DFT results

With strained cells' levels (r2SCAN, without spin-orbit coupling), we obtain for La₃BiS₆ (P2₁/m, no. 11) (temperature: 900, bands: hse06, carriers: holes, doping: 19) a hole deformation potential of 1.2 eV. Calculations on NaCu2AsSe4 (I-42m) (temperature: 600, bands: hse06, carriers: holes, doping: 19) with strained cells' levels (r2SCAN, without spin-orbit coupling) yield a hole deformation potential of 1.8 eV. Calculations on wolframite-type scandium tantalate (P2/c, no. 13) with strained cells' levels (r2SCAN, without spin-orbit coupling) yield a hole deformation potential of 2.6 eV. Calculations on 2H-SnS2 (P-3m1) with strained cells' levels (r2SCAN, without spin-orbit coupling) yield a hole deformation potential of 3.3 eV.